First-principles data

r²SCAN+SOC gives electrons in Ag3AsSe4 (I-42m) (remark: The undoped crystal's own electrons and holes change the coefficient by 10 μV/K or more up to 10¹⁸ per cm³ at 300 K, up to 10¹⁹ at 600 K and up to 10²⁰ at 900 K, and the second set's often at heavier doping and lower temperature too. Those values hang on the gap, and on giving electrons and holes the same relaxation time. r2SCAN usually makes a gap too narrow. HSE06 gives these bands a gap of 0.56 eV) a thermopower S with 1e+18 carriers/cm³ at 300 K of -79 μV/K, a thermopower S with 1e+19 carriers/cm³ at 300 K of -58 μV/K and a thermopower S with 1e+20 carriers/cm³ at 300 K of -68 μV/K.
PET-OMat-S (machine-learned potential) predicts that MoRu4Ge3 (I4/mmm, tetragonal) has a lowest Γ-point phonon frequency excluding acoustic modes (imaginary reported as negative) of 98.35 1/cm.
r²SCAN with HSE06 band edges gives a vacancy on the Zn sublattice in zinc gallate (ZnGa2O4) (Imma, orthorhombic) (remark: further charges may be stable) a transition level ε(−2/−1) measured from the VBM of 1.19 eV and a transition level ε(−2/−1) measured down from the CBM of 2.18 eV.
r²SCAN predicts that Hf2V3Ni (R-3m) has a ρ(300 K) of 64.0 μΩ cm.
r²SCAN+rVV10 with HSE06 band edges gives a P4/mbm Hf3Ge2(100) contact on P4_2/nmc ZrO2(001) (remark: this method failed a lab check: a barrier's change between two metals on one substrate) an n-type SBH of 1.10 eV and a p-type SBH of 4.59 eV.
r²SCAN with HSE06 band edges predicts that Ta on the Sc site in wolframite-type scandium tantalate (in the growth that favours it most) has a formation energy with the Fermi level at midgap of -2.37 eV.
RS-DDH gives RbZnSbI6 (P312, trigonal) a calculated bandgap of 3.62 eV.
HSE gives CePaSe4 (P4/mmm, tetragonal) a calculated bandgap of 0.85 eV.
r²SCAN+U gives SrLaMnTiO6 (P2/c, monoclinic) a D(E_F) of 0.053 per eV per atom.
r²SCAN+rVV10 predicts that C12H17NOZn (P-1, triclinic) has a B/G ratio of 2.03, a longitudinal sound velocity of 3.46 km/s, a transverse sound velocity of 1.89 km/s, a mean sound velocity v_m of 2.10 km/s, a Debye temperature θ_D of 304 K and a κ_L,min of 0.95 W m-1 K-1.
r²SCAN predicts that K2ThTe3O12 (Pnma) has a K 3p orbital occupancy per atom of 6.0, a VBM-referenced center of mass of the occupied K 3p partial DOS of -10.77 eV, a Th 6d orbital occupancy per atom of 1.3, a VBM-referenced center of mass of the occupied Th 6d partial DOS of -2.75 eV, a Th 5f orbital occupancy per atom of 0.6 and a VBM-referenced center of mass of the occupied Th 5f partial DOS of -1.37 eV.
GGA-PBEsol gives RbO (Cmce) a median photon energy hν for optical transitions of 9.342 eV.
r²SCAN gives MgAg3Ga7 (P3m1, trigonal) an absorptive part of the interband relative permittivity at 0.5 eV of 248, an absorptive part of the interband relative permittivity at 0.75 eV of 127, an absorptive part of the interband relative permittivity at 1 eV of 63, an absorptive part of the interband relative permittivity at 1.25 eV of 41, an absorptive part of the interband relative permittivity at 1.5 eV of 32 and an absorptive part of the interband relative permittivity at 2 eV of 23.
HSE predicts that WRuCoIr (Pmmm) has an electronic density of states near the Fermi level (within about 0.2 eV) of 0.295 states/eV per atom and a mean Fermi velocity ⟨v_F⟩ of 6.414 10⁵ m/s.
r²SCAN gives La4RhSi (C2/c) a La 5d orbital occupancy per atom of 2.2, an E_F-referenced center of mass of the occupied La 5d partial DOS of -1.61 eV, a La 4f orbital occupancy per atom of 0.2, an E_F-referenced center of mass of the occupied La 4f partial DOS of -1.48 eV, a Rh 4d orbital occupancy per atom of 8.2 and an E_F-referenced center of mass of the occupied Rh 4d partial DOS of -2.75 eV.
r²SCAN gives Ti8GeSi7 (P-1, triclinic) an rms vibrational amplitude of Si in the a direction at 298 K of 0.066 Å, a Si rms displacement from equilibrium along b, ⟨u_b²⟩^(1/2), at 298 K of 0.066 Å and a root mean square atomic displacement (Si, ∥ c, 298 K) of 0.061 Å.